Computed values

With GGA-PBEsol, we obtain for AlGa2P2N (Imm2, No. 44) a volume per atom of 17 Å³/atom.
Calculations on a vacancy on the gallium sublattice in GaScSr2O5 (Ima2, No. 46) (under the most favorable growth conditions for the defect) with r2SCAN with HSE06 band edges (remark: further charges may be stable) yield a defect formation energy ΔHD,q (q = -3, EF = EV) of 8.46 eV.
With r2SCAN+rVV10 with HSE06 band edges, we obtain for a barium self-interstitial in BaB2Se4 (Cccm, No. 66) (under the most favorable growth conditions for the defect) (remark: further charges may be stable) a midgap formation energy of 3.60 eV.
Calculations on La4B2N5 (C2/m, No. 12) with r2SCAN meta-GGA yield a main component Vzz of the EFG tensor at B of 2.17 ×10²¹ V/m², a quadrupole asymmetry parameter for boron of 0.08, an unsigned quadrupole coupling constant (QCC) of B of 2.13 MHz and a highest-frequency B NQR line of 1.07 MHz.
With the study of a defect (r2SCAN+rVV10, against HSE06's band edges), we obtain for indium on the germanium site in GeAs (C2/m, No. 12) a defect formation energy E_f (EF at midgap, most favorable chemical potentials) of 0.44 eV.
Calculations on MnBi2SbO8 (Cmmm, No. 65) with r2SCAN+U yield a mass per unit volume of 7.63 g cm⁻³.
Calculations on Ba2CdZnAs2F2 (P-4m2) with r2SCAN shifted to the HSE06 gap yield a computed optical absorption onset relative to Eg of 1.05 eV, a direct absorption edge (α = 10 μm⁻¹) of 2.81 eV, an α_direct at λ = 589 nm of 0.27 per μm and an ideal solar cell efficiency for a 0.5 μm thick absorber with direct absorption only of 11.0 %.
Calculations on a random mixed crystal of InVxP1−xO4 (x = 0.75) (Cmcm, No. 63) with HSE06 hybrid DFT yield a computed energy band gap of 4.7 eV.
With rVV10, we obtain for Mg5Se4Te(100) (I-4m2, No. 119) (thickness t = 6.4 Å) an E_vac − E_CBM of 3.6 eV.
With r2SCAN+rVV10 with HSE06 band edges, we obtain for a HfW2(100) [Fd-3m]/ZnAl2Te4(100) [I-4] Schottky contact (remark: this method failed a lab check: a barrier's change between two metals on one substrate) a ΦBn of 1.43 eV and a ΦBp of 0.76 eV.
Calculations on Ru6V3Ta (P21/m, No. 11) with r2SCAN meta-GGA yield a Ta 5d PDOS at EF (states/eV/Ta atom) of 0.23, a V 3d PDOS at EF (states/eV/V atom) of 0.66 and a Ru 4d PDOS at EF (states/eV/Ru atom) of 0.45.
Calculations on InGa3N4(010) [Cm] [wurtzite (11-20)] with an YPt3(110) [Pm-3m] overlayer with r2SCAN+rVV10 (remark: this method failed a lab check: work of separation) yield a work of separation (WoS) of 2.43 J/m2.
Calculations on Co2Ge3(010) (C2/c, No. 15) (thickness t = 7.4 Å) with r2SCAN+rVV10 yield a work function φ of 4.6 eV.
Calculations on TlK3S3 (C2/m, No. 12) with r2SCAN+rVV10 yield a closest Tl–S contact distance of 2.47 Å and a closest K–S contact distance of 2.98 Å.
Calculations on Rb3VSe4 (I-43m) with r2SCAN+rVV10 yield an energy above hull (E_hull) of 66 meV/atom, a cohesion energy of 3.49 eV/atom and a mass per unit volume of 3.84 g cm⁻³.
Calculations on Ba2HfS4 (I4/mmm) with r2SCAN+rVV10 yield a main component Vzz of the EFG tensor at Ba of -4.50 ×10²¹ V/m², a quadrupole asymmetry parameter for barium of 0.00, an unsigned quadrupole coupling constant (QCC) of Ba of 25.7 MHz, a highest-frequency Ba NQR line of 12.8 MHz, a main component Vzz of the EFG tensor at Hf of -2.70 ×10²¹ V/m² and a quadrupole asymmetry parameter for hafnium of 0.00.